## trigonal NaCaVCl₆ (P3̄1c, #163)
r²SCAN+U+rVV10 shifted to the HSE06 gap results
n_o(589 nm): 1.80
refractive index along the c axis at 589 nm: 1.78

## monoclinic Ca₂AgScSe₄ (P2/m, #10)
r²SCAN shifted to the HSE06 gap results
real part of the refractive index at 589 nm with the electric field 43° off the a axis: 2.75
index of refraction along b at a wavelength of 589 nm: 2.79
n at 589 nm along the indicatrix axis 24° from the crystallographic c axis: 3.00

## monoclinic Pb₂HgO₂F₂ (C2/m, #12)
r²SCAN shifted to the HSE06 gap results
n at 589 nm along the indicatrix axis 3° from the crystallographic c axis: 2.04
index of refraction along b at a wavelength of 589 nm: 2.11
589 nm index of refraction with vibration direction approximately normal to (100): 2.21

## Rb2CuHgCl6 (I4/mmm)
r²SCAN+rVV10 shifted to the HSE06 gap results
n_o(589 nm): 2.45
refractive index along the c axis at 589 nm: 2.17

## beta-BaZn₂P₂
r²SCAN shifted to the HSE06 gap results
n_o(589 nm): 3.40
refractive index along the c axis at 589 nm: 3.65

## tetragonal MgRuNbO₆ (P4₂nm, #102)
r²SCAN shifted to the HSE06 gap results
n_o(589 nm): 2.85
refractive index along the c axis at 589 nm: 2.91

## trigonal Ba₃UZr₂O₉ (P3̄m1, #164)
r²SCAN+U shifted to the HSE06 gap results
n_o(589 nm): 2.13
refractive index along the c axis at 589 nm: 2.16

## tetragonal Na₅Nd₄Si₄O₁₆F (I4̄, #82)
r²SCAN shifted to the HSE06 gap results
n_o(589 nm): 1.73
refractive index along the c axis at 589 nm: 1.72

## monoclinic VSb₂Se₄ (C2/m, #12)
r²SCAN+rVV10 shifted to the HSE06 gap results
n(589 nm) nearly ⊥ ab: 3.28
real part of the refractive index at 589 nm with the electric field 5° off the a axis: 3.76
index of refraction along b at a wavelength of 589 nm: 4.01

## monoclinic NaLu(CO₃)₂ (C2/c, #15)
r²SCAN shifted to the HSE06 gap results
n at 589 nm along the indicatrix axis 27° from the crystallographic c axis: 1.52
index of refraction along b at a wavelength of 589 nm: 1.70
real part of the refractive index at 589 nm with the electric field 44° off the a axis: 1.71

## rhombohedral CsK₂InCl₆ (R3, #146)
r²SCAN+rVV10 shifted to the HSE06 gap results
n_o(589 nm): 1.63
refractive index along the c axis at 589 nm: 1.62

## orthorhombic K₃TiF₈ (Cmcm, #63)
r²SCAN shifted to the HSE06 gap results
a-axis refractive index at 589 nm: 1.43
index of refraction along b at a wavelength of 589 nm: 1.54
refractive index along the c axis at 589 nm: 1.42

## monoclinic Tl₂NpO₂F₄ (C2/m, #12)
r²SCAN shifted to the HSE06 gap results
n at 589 nm along the indicatrix axis 33° from the crystallographic c axis: 1.78
index of refraction along b at a wavelength of 589 nm: 1.80
real part of the refractive index at 589 nm with the electric field 35° off the a axis: 1.93

## Tl2ThI4Br2 (C2/m)
r²SCAN+rVV10 shifted to the HSE06 gap results
real part of the refractive index at 589 nm with the electric field 22° off the a axis: 2.21
index of refraction along b at a wavelength of 589 nm: 2.26
n at 589 nm along the indicatrix axis 14° from the crystallographic c axis: 2.29

## Ni2VO3(PO4) (Cm)
r²SCAN+U shifted to the HSE06 gap results
real part of the refractive index at 589 nm with the electric field 4° off the a axis: 2.03
index of refraction along b at a wavelength of 589 nm: 2.12
n(589 nm) nearly ⊥ ab: 2.14

## Y7Cu3Te12 (P1)
r²SCAN+rVV10 shifted to the HSE06 gap results
refractive index at 589 nm in a direction 29° from the b axis: 3.96
real part of the refractive index at 589 nm with the electric field 60° off the a axis: 4.02
n(589 nm) nearly ⊥ ab: 4.37

## Na2MgO2 (P21/c)
r²SCAN shifted to the HSE06 gap results
index of refraction along b at a wavelength of 589 nm: 1.64
n at 589 nm along the indicatrix axis 12° from the crystallographic c axis: 1.65
real part of the refractive index at 589 nm with the electric field 17° off the a axis: 1.65